DFT results

SmAg2Si2 (I4/mmm) by r²SCAN -> ΔHf -0.46 eV per atom
Ba2PtSe (R-3m) by GGA-PBEsol -> ΔHf -1.29 eV per atom
ordered InSe0.5S0.5 (P2/m) by optPBE-vdW (remark: doubtful: it includes the strain energy of another functional's geometry) -> ΔHf -0.53 eV per atom
RbTbCdTe3 (Cmcm) by r²SCAN+rVV10 -> ΔHf -1.28 eV per atom
HgF2 (Fm-3m) by TM (remark: doubtful: it includes the strain energy of another functional's geometry) -> ΔHf -1.56 eV per atom [expt.: formation enthalpy = -422.6 kJ/mol (fluorite (C1), 298.15 K)]
Hg2TlI (I4/mmm) by r²SCAN+rVV10 -> ΔHf -0.25 eV per atom
Sn3Bi2Sb6 (R-3m) by r²SCAN+rVV10 -> ΔHf 0.01 eV per atom
Tl3PS4 (Pnma) by DFT-LDA -> ΔHf -0.40 eV per atom
Mg2TiGa (P4/mmm) by r²SCAN -> ΔHf -0.18 eV per atom
BPF6 (P3) by r²SCAN+rVV10 -> ΔHf -2.75 eV per atom
Ruddlesden-Popper Ca2MnO4 (I41/acd) by r²SCAN+U -> ΔHf -2.78 eV per atom
Rb2ZrClI4Br (I4mm) by PET-MAD-S 1.6 (machine-learned potential) -> ΔHf -1.76 eV per atom